Simulation summary

r²SCAN run on indium aluminum phosphide (InAl2P3) (space group Cc, #9) finished: d_NN(Al–P) = 2.36 Å, d_NN(In–P) = 2.53 Å